Computed values

orthorhombic MgZn$_{2}$Se$_{3}$ [No. 44] / r2SCAN / r2SCAN λ$_{ep}$ at a hole doping of 0.1 h⁺/atom 0.30 / logarithmic average frequency of the Eliashberg function α²F(ω) from r2SCAN with 0.1 doped holes per atom 9.5 meV / anisotropic T$_{c}$ at a doping of 0.1 holes per atom (r2SCAN) 0.0 K / r2SCAN superconducting transition temperature at a doping of 0.1 holes per atom 0.0 K